First-principles data

At the vdW-DF-cx level, Ag2 Se4 W1 (I-42m, No. 121) shows a total spin moment per formula unit of 0.00 μB.
According to DFT-r2SCAN, cadmium hexafluorozirconate (CdZrF<sub>6</sub>) (Fm-3m, No. 225) has a total spin moment per formula unit of 0.00 μB.